Computed values

## KMg2Cd2As3 (R-3m, No. 166)
r2SCAN+rVV10 results
shear modulus G: 26.8 GPa
Young modulus: 66.1 GPa
Poisson ratio: 0.23
ρ: 4.42 g/cc
bulk modulus under hydrostatic loading: 39.0 GPa
universal anisotropic index: 0.32

## Ba3Fe2RuO9 (P-3m1, No. 164)
r2SCAN+U results
worst-axis ρ0λ: 68.5 ×10⁻¹⁶ Ω m²
transport spin polarisation: 100 %

## Y2RuO6 (P21/c, No. 14), T = 300 K
r2SCAN results
lattice thermal conductivity κL of an individual 100 nm crystallite along the a axis: 2.4 W/m-K
b-axis lattice thermal conductivity of a single 100 nm grain: 2.6 W/m-K
lattice thermal conductivity κL of an individual 100 nm crystallite along the c axis: 2.0 W/m-K

## Rb2NpNbO6 (Fm-3m)
r2SCAN results
atomic volume: 14.6 Å³/atom